Calculated properties

TaGaO<sub>4</sub> (Pna2<sub>1</sub>, orthorhombic)
functional: DFT-r2SCAN
volume: 10.7 Å³ per atom

ZnSrAsO (P-3m1, trigonal)
functional: DFT-r2SCAN
rms displacement along one axis at 0 K (Sr): 0.040 Å
rms displacement along one axis at 0 K (Zn): 0.045 Å
rms displacement along one axis at 0 K (As): 0.041 Å
rms displacement along one axis at 0 K (O): 0.059 Å

NiCrGdSmSi<sub>4</sub> (Pmmn, orthorhombic), (105) surface
functional: DFT-r2SCAN
surface energy: 1.44 J/m²

Ca<sub>5</sub>B<sub>3</sub>O<sub>9</sub>F (Cm, monoclinic), N at the O position (N<sub>O</sub>), Wyckoff position 4b at (0.43, 0.23, 0.24), most favourable chemical potential limit for the defect
functional: r²SCAN with HSE06 band edges
formation energy with Fermi level in mid gap: 1.82 eV

NH<sub>7</sub>F<sub>4</sub> (R3c, rhombohedral)
functional: DFT-HSE06
calculated band gap: 9.83 eV

Ge-I, S on a lattice site complexed with Sb on a lattice site (S<sub>Ge</sub>–Sb<sub>Ge</sub>)
functional: DFT-HSE06
binding energy (positive if they attract) (S_Ge(0) + Sb_Ge(+1) → S_Ge–Sb_Ge(+1)): 0.92 eV

Fe(NH3)2PO4 (P21/c)
functional: r²SCAN+U
mean Bader basin volume (Fe): 7.8 Å³
mean Bader basin volume (P): 2.8 Å³
mean Bader basin volume (O): 15.2 Å³
mean Bader basin volume (N): 15.0 Å³
mean Bader basin volume (H): 3.3 Å³

C<sub>14</sub>H<sub>18</sub>N<sub>12</sub>NiO<sub>8</sub> (P-1, triclinic)
functional: r²SCAN+rVV10
net magnetic moment: 0.04 μB per atom